Crystal & Space group & Method & Atomic volume [A^3/atom] \\
\hline
Ta$_2$ZnBa$_3$O$_9$ & P$\bar{3}$m1 & DFT-r2SCAN & 13.7 \\